r²SCAN gives GaAs3O9 (Cc) a 4p-projected electron count per As site in the occupied bands of 1.2, a centre of gravity of the occupied As 4p states with respect to the top of the valence band of -5.01 eV, a 2p-projected electron count per O site in the occupied bands of 4.9 and a centre of gravity of the occupied O 2p states with respect to the top of the valence band of -2.44 eV.